DFT results

At the DFT (r2SCAN) level, Ca$_2$Zn$_7$Ga (P$\bar{4}$m2) shows a states at the Fermi level of 0.39 per eV per atom.